Simulation summary

ZnGa2SiAs4 in I-42m | r2SCAN+D4 | volume of the unit cell: 349.5 Å³ | number of atoms in the cell: 16 | volume per atom: 21.84 Å³
strontium calcium oxide Sr3CaO4 in Pm-3m | DFT (PBEsol) | volume of the unit cell (8 atoms): 129.4 Å³
indium aluminum nitride InAlN2 in R-3m | DFT (PBEsol) | volume of the unit cell (hexagonal axes): 125.1 Å³ | number of atoms in the cell: 12
Mg2GaVP4 in I-4 | DFT (PBEsol) | volume of the unit cell (16 atoms): 348.6 Å³